Calculated properties

Calculations on FeCo$_3$Pd intermetallic in P2$_1$/m with MACE-MPA-0 (machine-learned potential) yield a volume of the conventional unit cell of 122.6 Å³, a number of formula units Z of 2 and a volume per atom of 12.26 Å³.
With HSE06 hybrid DFT, we obtain for the zirconium iron germanide ZrFe$_4$Ge$_2$ in P4$_2$/mnm (remark: doubtful) a conventional cell volume of 207.0 Å³ and a number of formula units Z of 2.
With optPBE-vdW, we obtain for the tantalum nickel phosphide TaNi$_2$P$_2$ in P-3m1 a unit cell volume (5 atoms) of 69.40 Å³ and a volume per atom of 13.88 Å³.
With PET-OMAD-S (machine-learned potential), we obtain for K$_4$PI in R-3m a unit cell volume (hexagonal axes, Z = 3) of 767.8 Å³.
Calculations on copper gallium selenide in P4$_2$/m with PET-OMat-S (machine-learned potential) yield a cell volume V (Z = 2) of 235.5 Å³ and a volume per atom of 29.44 Å³.
Calculations on the potassium vanadium telluride K$_3$VTe$_4$ in I-43m with PET-OMAD-S (machine-learned potential) yield a volume of the conventional unit cell (16 atoms) of 579.0 Å³.
Calculations on TiAl$_7$ intermetallic in P2/m with BEEF-vdW yield a unit cell volume (8 atoms) of 130.2 Å³.
With r2SCAN meta-GGA, we obtain for the lanthanum silver oxide LaAg$_2$O$_4$ in C2/c a unit cell volume of 386.1 Å³ and a number of atoms in the cell of 28.
With DFT (PBE), we obtain for SrPd4Sn2 in I4/mcm a volume of the unit cell (Z = 4) of 581.6 Å³ and a volume per atom of 20.77 Å³.
Calculations on UOs$_2$ intermetallic in P6$_3$/mmc with r2SCAN meta-GGA yield a unit cell volume (12 atoms) of 208.3 Å³ and a volume per atom of 17.35 Å³.
With MS2, we obtain for GaAlSbAs in R3m a unit cell volume (hexagonal axes) of 308.4 Å³, a number of formula units Z of 3 and a volume per atom of 25.70 Å³.
With SevenNet-l3i5 (machine-learned potential), we obtain for Cu$_2$InSn intermetallic in Pmmn a unit-cell volume of 154.1 Å³ and a number of formula units Z of 2.